{"formula": "CsKCuBrCl6", "sg": "P4/nmm", "xc": "HSE06", "ΔEf [eV atom⁻¹]": -1.02}
{"formula": "NaCu(SO4)F", "sg": "C2/c, monoclinic", "xc": "r2SCAN", "ΔEf [eV atom⁻¹]": -1.69}